Simulation summary

At the PBE level, GaSnZr6 in P-6m2 shows a volume of the unit cell (Z = 1) of 173.1 Å³. At the PBEsol level, ordered FeGe0.25Si0.75 in R3 shows a volume of the unit cell (hexagonal axes, 24 atoms) of 264.7 Å³. According to r²SCAN, Ti12ON2 in P312 has a volume of the unit cell (Z = 1) of 217.2 Å³. According to r²SCAN, Au3Sr2 in Cmcm has a volume of the unit cell (Z = 4) of 547.4 Å³ and a volume per atom of 27.37 Å³. At the r²SCAN level, H12Pd4Sr3 in P-6m2 shows a volume of the unit cell (19 atoms) of 226.3 Å³ and a volume per atom of 11.91 Å³. At the r²SCAN level, ordered Sn0.6Si0.2Ge0.2 in Imma shows a volume of the unit cell of 586.5 Å³ and a number of atoms in the cell of 20. At the PBEsol level, LuGaAl2O6 in Cm shows a volume of the unit cell of 224.1 Å³, a number of formula units Z of 2 and a volume per atom of 11.20 Å³. According to PBEsol, BiPTe in Pnma has a volume of the unit cell of 324.4 Å³ and a number of atoms in the cell of 12. According to AM05, BiO3Sc in R3c has a volume of the unit cell (hexagonal axes) of 409.1 Å³, a number of formula units Z of 6 and a volume per atom of 13.64 Å³. At the r²SCAN level, BiMg3Pb in P3m1 shows a volume of the unit cell (5 atoms) of 138.6 Å³. At the PET-OMat-S (machine-learned potential) level, Co2Sn3 in R-3c shows a volume of the unit cell (hexagonal axes) of 590.1 Å³, a number of formula units Z of 6 and a volume per atom of 19.67 Å³. At the SevenNet-l3i5 (machine-learned potential) level, Li2PbCrO4 in I-42m shows a volume of the unit cell (16 atoms) of 200.7 Å³ and a volume per atom of 12.55 Å³.